CuAlTiS4 (Imma) | r2SCAN | interband ε<sub>2</sub> at 3 eV 4.3 | interband ε<sub>2</sub> at 5 eV 5.2
Ba2Pt4Sn3As (P-4m2) | r2SCAN | interband ε<sub>2</sub> at 0.5 eV 79 | interband ε<sub>2</sub> at 0.75 eV 38 | interband ε<sub>2</sub> at 1 eV 26 | interband ε<sub>2</sub> at 1.25 eV 34 | interband ε<sub>2</sub> at 1.5 eV 23 | interband ε<sub>2</sub> at 2 eV 12
CaNbPd<sub>6</sub> (No. 123) | r2SCAN | interband ε<sub>2</sub> at 3 eV 20 | interband ε<sub>2</sub> at 5 eV 7.7
Ta4NiP (I422) | r2SCAN | interband ε<sub>2</sub> at 0.5 eV 37 | interband ε<sub>2</sub> at 0.75 eV 46 | interband ε<sub>2</sub> at 1 eV 40 | interband ε<sub>2</sub> at 1.25 eV 38 | interband ε<sub>2</sub> at 1.5 eV 32 | interband ε<sub>2</sub> at 2 eV 20
CaRu<sub>2</sub>Zn<sub>2</sub>C (No. 123) | r2SCAN | interband ε<sub>2</sub> at 3 eV 12 | interband ε<sub>2</sub> at 5 eV 5.8
YAuO (No. 129) | r2SCAN | interband ε<sub>2</sub> at 3 eV 9.4 | interband ε<sub>2</sub> at 5 eV 5.8
TmOsB<sub>2</sub> (No. 62) | r2SCAN | interband ε<sub>2</sub> at 0.5 eV 57 | interband ε<sub>2</sub> at 0.75 eV 28 | interband ε<sub>2</sub> at 1 eV 17 | interband ε<sub>2</sub> at 1.25 eV 15 | interband ε<sub>2</sub> at 1.5 eV 20 | interband ε<sub>2</sub> at 2 eV 20
Pt<sub>6</sub>SnTe<sub>2</sub> (No. 107) | r2SCAN | interband ε<sub>2</sub> at 0.5 eV 57 | interband ε<sub>2</sub> at 0.75 eV 36 | interband ε<sub>2</sub> at 1 eV 50 | interband ε<sub>2</sub> at 1.25 eV 37 | interband ε<sub>2</sub> at 1.5 eV 26 | interband ε<sub>2</sub> at 2 eV 32
SmPtAl (No. 62) | r2SCAN | interband ε<sub>2</sub> at 0.5 eV 53 | interband ε<sub>2</sub> at 0.75 eV 52 | interband ε<sub>2</sub> at 1 eV 45 | interband ε<sub>2</sub> at 1.25 eV 36 | interband ε<sub>2</sub> at 1.5 eV 26 | interband ε<sub>2</sub> at 2 eV 14
HfZr<sub>2</sub>InB (No. 123) | r2SCAN | interband ε<sub>2</sub> at 0.5 eV 0.27 | interband ε<sub>2</sub> at 0.75 eV 1.1 | interband ε<sub>2</sub> at 1 eV 3.9 | interband ε<sub>2</sub> at 1.25 eV 9.6 | interband ε<sub>2</sub> at 1.5 eV 14 | interband ε<sub>2</sub> at 2 eV 18
ZrPtAl5 (P4/mmm) | r2SCAN | interband ε<sub>2</sub> at 0.5 eV 42 | interband ε<sub>2</sub> at 0.75 eV 33 | interband ε<sub>2</sub> at 1 eV 20 | interband ε<sub>2</sub> at 1.25 eV 24 | interband ε<sub>2</sub> at 1.5 eV 20 | interband ε<sub>2</sub> at 2 eV 17
Y<sub>3</sub>Pt<sub>2</sub>Si<sub>3</sub> (No. 63) | r2SCAN | interband ε<sub>2</sub> at 3 eV 12 | interband ε<sub>2</sub> at 5 eV 9.3
Y<sub>4</sub>C<sub>2</sub>O (No. 74) | r2SCAN | interband ε<sub>2</sub> at 3 eV 6.2 | interband ε<sub>2</sub> at 5 eV 5.2
Mg2ZrAl (P4/mmm) | r2SCAN | interband ε<sub>2</sub> at 0.5 eV 29 | interband ε<sub>2</sub> at 0.75 eV 23 | interband ε<sub>2</sub> at 1 eV 20 | interband ε<sub>2</sub> at 1.25 eV 21 | interband ε<sub>2</sub> at 1.5 eV 21 | interband ε<sub>2</sub> at 2 eV 18
W2MnB2 (Immm) | r2SCAN | interband ε<sub>2</sub> at 0.5 eV 51 | interband ε<sub>2</sub> at 0.75 eV 43 | interband ε<sub>2</sub> at 1 eV 34 | interband ε<sub>2</sub> at 1.25 eV 29 | interband ε<sub>2</sub> at 1.5 eV 27 | interband ε<sub>2</sub> at 2 eV 26
Ni<sub>5</sub>Ru (No. 65) | r2SCAN | interband ε<sub>2</sub> at 0.5 eV 76 | interband ε<sub>2</sub> at 0.75 eV 63 | interband ε<sub>2</sub> at 1 eV 65 | interband ε<sub>2</sub> at 1.25 eV 53 | interband ε<sub>2</sub> at 1.5 eV 44 | interband ε<sub>2</sub> at 2 eV 28
ScPd<sub>9</sub>In<sub>2</sub> (No. 123) | r2SCAN | interband ε<sub>2</sub> at 0.5 eV 67 | interband ε<sub>2</sub> at 0.75 eV 45 | interband ε<sub>2</sub> at 1 eV 30 | interband ε<sub>2</sub> at 1.25 eV 21 | interband ε<sub>2</sub> at 1.5 eV 24 | interband ε<sub>2</sub> at 2 eV 29
SrPtP (P-6m2) | r2SCAN | interband ε<sub>2</sub> at 0.5 eV 0.00 | interband ε<sub>2</sub> at 0.75 eV 0.04 | interband ε<sub>2</sub> at 1 eV 0.20 | interband ε<sub>2</sub> at 1.25 eV 16 | interband ε<sub>2</sub> at 1.5 eV 28 | interband ε<sub>2</sub> at 2 eV 6.1
HfPd<sub>3</sub>Ga<sub>2</sub> (No. 164) | r2SCAN | interband ε<sub>2</sub> at 3 eV 11 | interband ε<sub>2</sub> at 5 eV 8.8
NbPSe (No. 71) | r2SCAN | interband ε<sub>2</sub> at 0.5 eV 23 | interband ε<sub>2</sub> at 0.75 eV 18 | interband ε<sub>2</sub> at 1 eV 21 | interband ε<sub>2</sub> at 1.25 eV 18 | interband ε<sub>2</sub> at 1.5 eV 17 | interband ε<sub>2</sub> at 2 eV 14
Mg<sub>3</sub>Au (No. 194) | r2SCAN | interband ε<sub>2</sub> at 0.5 eV 37 | interband ε<sub>2</sub> at 0.75 eV 20 | interband ε<sub>2</sub> at 1 eV 21 | interband ε<sub>2</sub> at 1.25 eV 18 | interband ε<sub>2</sub> at 1.5 eV 28 | interband ε<sub>2</sub> at 2 eV 23
Ba<sub>2</sub>Zr<sub>6</sub>O<sub>13</sub> (No. 12) | r2SCAN | interband ε<sub>2</sub> at 3 eV 2.8 | interband ε<sub>2</sub> at 5 eV 0.81
Sc<sub>3</sub>AgC (No. 140) | r2SCAN | interband ε<sub>2</sub> at 0.5 eV 30 | interband ε<sub>2</sub> at 0.75 eV 16 | interband ε<sub>2</sub> at 1 eV 13 | interband ε<sub>2</sub> at 1.25 eV 11 | interband ε<sub>2</sub> at 1.5 eV 13 | interband ε<sub>2</sub> at 2 eV 15
Hf3Al (Pm-3m) | r2SCAN | interband ε<sub>2</sub> at 0.5 eV 59 | interband ε<sub>2</sub> at 0.75 eV 57 | interband ε<sub>2</sub> at 1 eV 52 | interband ε<sub>2</sub> at 1.25 eV 44 | interband ε<sub>2</sub> at 1.5 eV 31 | interband ε<sub>2</sub> at 2 eV 32
La<sub>4</sub>Zn<sub>2</sub>N (No. 12) | r2SCAN | interband ε<sub>2</sub> at 3 eV 6.4 | interband ε<sub>2</sub> at 5 eV 6.3
ScPd<sub>14</sub>Te (No. 123) | r2SCAN | interband ε<sub>2</sub> at 3 eV 15 | interband ε<sub>2</sub> at 5 eV 5.6
La<sub>2</sub>Cu<sub>3</sub>AgGa<sub>4</sub> (No. 115) | r2SCAN | interband ε<sub>2</sub> at 3 eV 7.5 | interband ε<sub>2</sub> at 5 eV 8.3
Na<sub>3</sub>Sr(O<sub>2</sub>)<sub>4</sub> (No. 69) | r2SCAN | interband ε<sub>2</sub> at 0.5 eV 9.7 | interband ε<sub>2</sub> at 0.75 eV 3.2 | interband ε<sub>2</sub> at 1 eV 1.1 | interband ε<sub>2</sub> at 1.25 eV 0.14 | interband ε<sub>2</sub> at 1.5 eV 0.01 | interband ε<sub>2</sub> at 2 eV 0.00
ScP<sub>2</sub>S<sub>6</sub> (No. 146) | r2SCAN+rVV10 | interband ε<sub>2</sub> at 3 eV 1.7 | interband ε<sub>2</sub> at 5 eV 8.7
La<sub>8</sub>PtCu<sub>2</sub> (No. 12) | r2SCAN | interband ε<sub>2</sub> at 3 eV 8.1 | interband ε<sub>2</sub> at 5 eV 5.9
CaThH<sub>4</sub> (No. 123) | r2SCAN | interband ε<sub>2</sub> at 3 eV 1.7 | interband ε<sub>2</sub> at 5 eV 3.3
Sr<sub>2</sub>InBiP (No. 11) | r2SCAN+rVV10 | interband ε<sub>2</sub> at 3 eV 12 | interband ε<sub>2</sub> at 5 eV 7.1